Simulation summary

When Ca3SbF4 (P4/mmm) is calculated with r2SCAN+rVV10, the volume of the unit cell is 136.5 Å³ and the number of atoms in the cell is 8.
We ran r2SCAN on Ti2AgGa (Fm-3m) and found that its unit cell volume (16 atoms) is 262.5 Å³.
We ran PBEsol on pyroxene ZnCaGe2O6 and found that its unit cell volume is 475.9 Å³ and its number of formula units Z is 4.
When LuCo (I41/amd) is calculated with r2SCAN, the volume of the unit cell (Z = 8) is 304.3 Å³ and the volume per atom is 19.02 Å³.
When tetragonal Ta-Nb-Bi compound TaNb2Bi (P4/nmm, #129) is calculated with r2SCAN+rVV10, the unit cell volume (Z = 2) is 168.6 Å³.
We ran LDA on cubic NbHfCaKO6 (F-43m, #216) and found that its volume of the conventional unit cell is 510.0 Å³ and its number of formula units Z is 4.
When tetragonal Ti-Nb-Ru-Al compound TiNbRuAl5 (P4/mmm, #123) is calculated with PET-OMAD-S (machine-learned potential), the unit-cell volume is 120.8 Å³ and the number of formula units Z is 1.
When monoclinic AlCs2OHF5 (C2/m, #12) is calculated with r2SCAN+rVV10, the unit cell volume is 663.2 Å³ and the number of formula units Z is 4.
When hexagonal sodium niobium sulfide (NaNbS2) (P63/mmc, #194) is calculated with r2SCAN+rVV10, the unit-cell volume is 141.4 Å³ and the number of formula units Z is 2.
We ran r2SCAN on monoclinic YC2O6 (C2/c, #15) and found that its unit cell volume (Z = 4) is 394.2 Å³.
When trigonal K3I2Br (P-3m1, #164) is calculated with r2SCAN+rVV10, the volume of the conventional unit cell (Z = 1) is 241.0 Å³.
We ran r2SCAN on orthorhombic W-Ru-Co compound WRu2Co (Pmm2, #25) and found that its unit cell volume is 105.6 Å³, its number of atoms in the cell is 8 and its volume per atom is 13.20 Å³.
We ran PET-MAD-S 1.6 (machine-learned potential) on ZrCoBi (F-43m) and found that its unit cell volume (12 atoms) is 235.3 Å³.
We ran SevenNet-0 (machine-learned potential) on Cu3MgCd2P4 (P-42m) and found that its unit-cell volume is 185.9 Å³, its number of atoms in the cell is 10 and its volume per atom is 18.59 Å³.
We ran r2SCAN+rVV10 on C6H8N2O3 (C2/c) and found that its unit cell volume is 1313 Å³ and its number of formula units Z is 8.
When hexagonal Rh-Co compound RhCo (P-6m2, #187) is calculated with LDA (remark: doubtful), the unit cell volume (Z = 1) is 23.72 Å³.